Calculated properties

compound, symmetry, theory, result
Al1 Ca1 Ge1, Pnma, r²SCAN, CIELAB lightness 75; a* value 0.00; b* -4; colour coordinate C* (CIELAB) 4
half-Heusler MnNiSb, F-43m, r²SCAN, CIELAB lightness 69; a* value -2; b* -6; colour coordinate C* (CIELAB) 6
Y1 Zn1 Zr1, Cmcm, r²SCAN, CIELAB lightness 78; a* value -2; b* -2; colour coordinate C* (CIELAB) 3
Nb1 Te3, P21/m, r2SCAN+rVV10, CIELAB lightness 70; a* value 1; b* -6; colour coordinate C* (CIELAB) 6
CaLa2Pd4Ga2, C2/m, r²SCAN, CIELAB lightness 77; a* value 2; b* 8; colour coordinate C* (CIELAB) 8
Ac1 Ni1 Sn2, Cmcm, r²SCAN, CIELAB lightness 74; a* value 2; b* 1; colour coordinate C* (CIELAB) 2
Nb1 Ru6 Y5, Immm, r²SCAN, CIELAB lightness 74; a* value 2; b* 5; colour coordinate C* (CIELAB) 5
Mg4Rh5Zn, P4/mmm, r²SCAN, CIELAB lightness 76; a* value 2; b* 0.00; colour coordinate C* (CIELAB) 2
Co1 Ni1 P1, F-43m, r²SCAN, CIELAB lightness 77; colour coordinate C* (CIELAB) 8
Ba1 Ni2 Zn1, R-3m, r²SCAN, CIELAB lightness 77; a* value 2; b* -3; colour coordinate C* (CIELAB) 3
Sc2Rh2Ga3Ge, Cm, r²SCAN, CIELAB lightness 74; a* value 7; b* 0.00; colour coordinate C* (CIELAB) 7
Pt2 Rh1 Ta3, P4/mmm, r²SCAN, CIELAB lightness 82; a* value -1; b* 2; colour coordinate C* (CIELAB) 3
CaSi2 (calcium disilicide), I41/amd, r²SCAN, CIELAB lightness 72; a* value 10; b* 4; colour coordinate C* (CIELAB) 11
Ni3As2 (trinickel diarsenide), Ibam, r²SCAN, CIELAB lightness 81; a* value -1; b* 1; colour coordinate C* (CIELAB) 2
Ba3 Cu2 Ga2, C2/m, r²SCAN, CIELAB lightness 78; a* value 1; b* 10; colour coordinate C* (CIELAB) 10
Ag1 Au2 Te4, I41/a, r2SCAN+rVV10, CIELAB lightness 78; a* value -4; b* 7; colour coordinate C* (CIELAB) 8